First-principles data

[r²SCAN+rVV10] monoclinic MnSb2S4: Bader partial charge averaged over Mn sites = 1.28 e, Bader partial charge averaged over Sb sites = 1.28 e, Bader partial charge averaged over S sites = -0.96 e
[r²SCAN] alpha-LiBi: Bader partial charge averaged over Li sites = 0.88 e, Bader partial charge averaged over Bi sites = -0.88 e
[r²SCAN] perovskite-type DyRh3B: Bader partial charge averaged over Dy sites = 1.65 e, Bader partial charge averaged over Rh sites = -0.53 e, Bader partial charge averaged over B sites = -0.06 e
[r²SCAN] monoclinic calcium europium molybdenum oxide CaEu2MoO6 (space group P2_1/c): Bader partial charge averaged over Ca sites = 1.55 e, Bader partial charge averaged over Eu sites = 1.78 e, Bader partial charge averaged over Mo sites = 2.67 e, Bader partial charge averaged over O sites = -1.30 e
[r²SCAN] tetragonal strontium yttrium tin sulfide Sr2Y2Sn2S (space group I4/mmm): Bader partial charge averaged over Sr sites = 1.40 e, Bader partial charge averaged over Y sites = 1.62 e, Bader partial charge averaged over Sn sites = -2.19 e, Bader partial charge averaged over S sites = -1.67 e
[r²SCAN] rhombohedral Co-Pd-Pt compound CoPdPt2 (space group R-3m): Bader partial charge averaged over Co sites = 0.55 e, Bader partial charge averaged over Pd sites = 0.04 e, Bader partial charge averaged over Pt sites = -0.30 e
[r²SCAN] BiCrO4Cl (space group C2/m): Bader partial charge averaged over Bi sites = 2.08 e, Bader partial charge averaged over Cr sites = 2.21 e, Bader partial charge averaged over Cl sites = -0.58 e, Bader partial charge averaged over O sites = -0.93 e
[r²SCAN] CaCu2Ga (space group R-3m): Bader partial charge averaged over Ca sites = 1.41 e, Bader partial charge averaged over Cu sites = -0.56 e, Bader partial charge averaged over Ga sites = -0.29 e